Computed values

| Crystal | Symmetry | Theory | Remark | Result |
|---|---|---|---|---|
| MgMnPt4Au2N2 | I4/mmm | HSE | not the ground state | unit cell volume 282.3 Å³; number of atoms in the cell 20 |
| Ru2O2BrCl3 | C2 | r²SCAN+rVV10 | - | unit cell volume 300.3 Å³; number of formula units Z 2 |
| La2Ir3NiP4 | P-4m2 | GGA-PBEsol | - | unit cell volume (Z = 1) 164.5 Å³ |
| Tl2TmNpSe4 | P2/m | r²SCAN+rVV10 | - | unit cell volume (8 atoms) 231.0 Å³ |
| CsBaClI2 | Pmmm | PET-OMAD-S (machine-learned potential) | - | unit cell volume 242.9 Å³; number of atoms in the cell 5; volume per atom 48.58 Å³ |
| rosiaite-type calcium metaantimonate | - | GGA-PBEsol | - | unit cell volume 120.9 Å³; number of atoms in the cell 9 |
| As4SeS2 | R-3m | r²SCAN+rVV10 | - | unit cell volume (hexagonal axes) 458.0 Å³; number of formula units Z 3 |
| Pb4SSe3 | C2/m | GGA-PBEsol | - | unit cell volume 443.4 Å³; number of formula units Z 2 |
| Sr2Mg2Ag4Al3In | Cm | SOGGA | - | unit cell volume (24 atoms) 534.9 Å³; volume per atom 22.29 Å³ |
| Ca4Cu4SbAs3 | I4mm | LDA | - | unit cell volume 457.6 Å³; number of formula units Z 2 |
| In2Al2GaP5 | C2 | GGA-PBE | - | unit cell volume 464.8 Å³; number of formula units Z 2 |
| pyrite-type palladium diselenide | - | MACE-MPA-0 (machine-learned potential) | - | unit cell volume (Z = 4) 244.8 Å³ |
| Ag3O | P-31m | r²SCAN | - | unit cell volume (Z = 2) 121.9 Å³ |
| CsZnAs | P-6m2 | r²SCAN | - | unit cell volume 92.03 Å³; number of formula units Z 1 |
| Co3Si | P63/mmc | GGA-PBEsol | - | unit cell volume 80.82 Å³; number of formula units Z 2 |
| CdRuGa | Cmcm | PET-OMat-S (machine-learned potential) | - | unit cell volume 211.4 Å³; number of formula units Z 4 |
| Fe6NiPt | P4/mmm | PET-OMat-S (machine-learned potential) | doubtful: it relaxed to a cell whose proportions differ from the given one's by over 8% | unit cell volume (8 atoms) 98.08 Å³ |
| Nb3Ni2Si | Imma | r²SCAN | - | unit cell volume 690.2 Å³; number of atoms in the cell 48 |
| La4AgAuPb4 | Cm | PET-OMAD-S (machine-learned potential) | - | unit cell volume (Z = 2) 573.4 Å³; volume per atom 28.67 Å³ |
| LaRhGe3 | Fmm2 | GAM | - | unit cell volume (20 atoms) 404.6 Å³ |
| Y3Zn | Cmmm | GGA-PBEsol | - | unit cell volume 211.9 Å³; number of atoms in the cell 8; volume per atom 26.49 Å³ |
| Mg2B | R-3m | PET-OMAD-S (machine-learned potential) | - | unit cell volume (hexagonal axes) 282.3 Å³; number of atoms in the cell 18 |
| TiTaSe | P4/nmm | LDA | - | unit cell volume (Z = 2) 105.4 Å³ |
| K4CuNp3O12 | I4/mmm | r²SCAN | - | unit cell volume 590.4 Å³; number of formula units Z 2 |